Computed values

zinc-blende CdTe (F-43m)
functional: PET-OMat-S (machine-learned potential)
cell volume V (8 atoms): 291.1 Å³

magnesium metagermanate (#155)
functional: PBE
volume of the unit cell (hexagonal axes): 299.7 Å³
number of atoms in the cell: 30

wurtz-stannite Li2CdSiS4
functional: r²SCAN+rVV10
unit cell volume: 325.3 Å³
number of formula units Z: 2

Cu2B2SSe3 (C2)
functional: PBEsol
unit cell volume: 252.7 Å³
number of formula units Z: 2